Within PBE+D3(BJ), a 2D sheet of orthorhombic MnSnH3 (manganese tin hydride) (Cmcm, orthorhombic) (2L) (remark: doubtful) is found to have a cleavage energy of 0.57 J/m².

A 2D sheet of monoclinic Hf2ZrS3Se3 (Cm, monoclinic) (1-layer slab) was studied in PBE+D3(BJ), where its cleavage energy equals 0.41 J/m².

A 2D sheet of trigonal SnSSe (P3m1, trigonal) (4L) was studied in PBE+D3(BJ), where its cleavage energy equals 0.33 J/m².

A 2D sheet of monoclinic Hf3S5Se (Cm, monoclinic) (2L) was studied in r2SCAN+D3(BJ), where its cleavage energy equals 0.34 J/m².

A 2D sheet of orthorhombic Sb2Se3 (2L) was studied in PET-OMat-S+D3(BJ) (machine-learned potential), where its cleavage energy equals 0.53 J/m².

Within SevenNet-l3i5+D3(BJ) (machine-learned potential), a 2D sheet of rhombohedral InTe (indium telluride) (R3m, rhombohedral) (1-layer slab) is found to have a cleavage energy of 0.28 J/m².

A 2D sheet of monoclinic Sn5ZnO6 (tin zinc oxide) (Pm, monoclinic) (1-layer slab) was studied in SevenNet-l3i5+D3(BJ) (machine-learned potential), where its cleavage energy equals 0.40 J/m².

Within PBE+D3(BJ), a sheet of ZrTe2 (P-3m1) (4 layers) is found to have a cleavage energy of 0.61 J/m².